According to PBEsol, BaSrTi$_{2}$O$_{6}$ (BST50) (R3m, no. 160) (+2% biaxial strain in (0001), no Poisson relaxation) has a mean distance to the closest neighbouring atom of 2.051 Å, a minimum distance from Ti to its nearest neighbors of 1.883 Å and a longest Ti–neighbour distance in the first coordination sphere of 2.132 Å. At the PBEsol level, MoVN$_{2}$ (P-6m2, no. 187) (with the lattice vectors of NbVN$_{2}$) shows a mean distance to the closest neighbouring atom of 2.110 Å and an average nearest-neighbor distance at the 6-coordinate Mo site of 2.141 Å. According to PBEsol, BaSr2Ti3O9 (P-3m1) (+2.25% biaxial strain in the (0001) plane, other dimensions held) has a mean distance to the closest neighbouring atom of 2.147 Å, a minimum distance from O to its nearest neighbors of 1.987 Å and a longest O–neighbour distance in the first coordination sphere of 1.995 Å. According to PBEsol, delafossite CuAlO2 (R-3m) (+1.5% uniaxial strain along [11-20], other dimensions held) has a mean distance to the closest neighbouring atom of 1.871 Å, a minimum distance from Al to its nearest neighbors of 1.907 Å and a longest Al–neighbour distance in the first coordination sphere of 1.922 Å. According to PBE, the W$_{2}$MoSi$_{6}$(0 0 1) surface (C2/m, no. 12) (thickness t = 13.4 Å) has a mean distance to the closest neighbouring atom of 2.558 Å, a slab thickness d between the centres of the outermost atoms of 12.55 Å and a closest atom–atom distance of 2.457 Å. At the PBEsol level, a sheet of Nb2S3Se (+1.2% biaxial strain in its plane) shows a mean distance to the closest neighbouring atom of 2.484 Å, a thickness t measured between outermost atomic centres of 3.251 Å, a minimum distance from Se to its nearest neighbors of 2.607 Å and a longest Se–neighbour distance in the first coordination sphere of 2.616 Å. According to PBEsol, the (11-20) surface of CSi3 (R3m) (8.2 Å film) has a mean distance to the closest neighbouring atom of 1.995 Å, a slab thickness d between the centres of the outermost atoms of 8.005 Å and a closest atom–atom distance of 1.824 Å. According to PBE, Cu2InGaO4 (P-3m1) (+2.4% biaxial strain in the (0001) plane, other dimensions held) has a mean distance to the closest neighbouring atom of 1.940 Å, a minimum distance from Ga to its nearest neighbors of 2.111 Å and a longest Ga–neighbour distance in the first coordination sphere of 2.111 Å. At the r2SCAN+D3(BJ) level, a sheet of MoSeS (C2/m) (1 layer) shows a mean distance to the closest neighbouring atom of 2.440 Å, a thickness t measured between outermost atomic centres of 3.420 Å, a cell parameter a of 3.237 Å and a b of 5.594 Å. According to PBEsol, wurtzite zinc oxide (P6$_{3}$mc, no. 186) (-2.25% biaxial strain in (0001), no Poisson relaxation) has a mean distance to the closest neighbouring atom of 1.941 Å, a minimum distance from O to its nearest neighbors of 1.941 Å and a longest O–neighbour distance in the first coordination sphere of 1.943 Å. At the PBEsol level, delafossite copper gallium oxide (+2.4% biaxial strain in (0001), no Poisson relaxation) shows a mean distance to the closest neighbouring atom of 1.898 Å, a minimum distance from Ga to its nearest neighbors of 2.023 Å and a longest Ga–neighbour distance in the first coordination sphere of 2.023 Å. At the PBEsol level, AuZn (Pm-3m) (on the lattice of CuZn) shows a mean distance to the closest neighbouring atom of 2.516 Å and an average nearest-neighbor distance at the 8-coordinate Au site of 2.516 Å. According to PBEsol, tetragonal YC2 (I4/mmm) (+0.75% shear strain between [001] and [100]) has a mean distance to the closest neighbouring atom of 1.675 Å, a minimum distance from Y to its nearest neighbors of 2.424 Å and a longest Y–neighbour distance in the first coordination sphere of 2.648 Å. According to PBEsol, AlBAs$_{2}$ (P-4m2, no. 115) (+1% strain along [100], no Poisson relaxation) has a mean distance to the closest neighbouring atom of 2.221 Å, a minimum distance from Al to its nearest neighbors of 2.408 Å and a longest Al–neighbour distance in the first coordination sphere of 2.413 Å. At the r2SCAN level, alpha-germanium telluride (R3m, no. 160) (+1.6% biaxial strain in (0001), no Poisson relaxation) shows a mean distance to the closest neighbouring atom of 2.838 Å, a minimum distance from Ge to its nearest neighbors of 2.838 Å and a longest Ge–neighbour distance in the first coordination sphere of 3.331 Å. According to PBEsol, the PdNiGeSi(0 1 0) surface (P2$_{1}$/m, no. 11) (thickness t = 6.9 Å) has a mean distance to the closest neighbouring atom of 2.293 Å, a slab thickness d between the centres of the outermost atoms of 5.291 Å and a closest atom–atom distance of 2.211 Å. At the PBEsol level, Ag$_{3}$AsSe$_{3}$ (R3c, no. 161) (+2.25% biaxial strain in (0001), no Poisson relaxation) shows a mean distance to the closest neighbouring atom of 2.504 Å, a minimum distance from As to its nearest neighbors of 2.459 Å and a longest As–neighbour distance in the first coordination sphere of 2.459 Å. According to r2SCAN, ordered Sn$_{0.5}$Si$_{0.5}$O$_{2}$ (I-4, no. 82) (with the lattice vectors of GeSiO$_{4}$) has a mean distance to the closest neighbouring atom of 1.675 Å and an average nearest-neighbor distance at the 4-coordinate Sn site of 1.936 Å. At the PBEsol level, InAlP2 (P-4m2) (on the lattice of GaAlP2) shows a mean distance to the closest neighbouring atom of 2.328 Å and an average nearest-neighbor distance at the 4-coordinate In site of 2.437 Å. At the PBEsol level, rock-salt strontium sulfide (Fm-3m, no. 225) (+3.6% strain along [111], no Poisson relaxation) shows a mean distance to the closest neighbouring atom of 3.025 Å, a minimum distance from S to its nearest neighbors of 3.025 Å and a longest S–neighbour distance in the first coordination sphere of 3.025 Å. According to PBEsol, IrCuAl$_{2}$ (P4/mmm, no. 123) (with the lattice vectors of NiCuAl$_{2}$) has a mean distance to the closest neighbouring atom of 2.504 Å and an average nearest-neighbor distance at the 8-coordinate Ir site of 2.542 Å. At the PBEsol level, Mn3Ru3In2C2 (P4mm) (+2.4% shear strain between [001] and [110]) shows a mean distance to the closest neighbouring atom of 2.129 Å, a minimum distance from Ru to its nearest neighbors of 1.976 Å and a longest Ru–neighbour distance in the first coordination sphere of 2.087 Å. According to PBE, Os$_{2}$BSb (P2$_{1}$, no. 4) (with the lattice vectors of Fe$_{2}$BSb) has a mean distance to the closest neighbouring atom of 2.239 Å and an average distance from the Os site to its first coordination shell of 2.153 Å. At the PBEsol level, ZB indium phosphide (+2% strain along [111], no Poisson relaxation) shows a mean distance to the closest neighbouring atom of 2.556 Å, a minimum distance from P to its nearest neighbors of 2.556 Å and a longest P–neighbour distance in the first coordination sphere of 2.573 Å.